Computed values

compound	theory	remark	specific mass [g/cm^3]
amorphous Al-La-Si-O (cation ratio Al:La:Si = 77:18:5)	r²SCAN+rVV10	a learned potential made the glass	3.79